Compound  Symmetry  Theory  Remark  Total energy with respect to the I-42m-ordered phase [meV per atom]
triclinic NaZn2AlSe4  P1  r²SCANh  doubtful: it includes the strain energy of another functional's geometry  26.99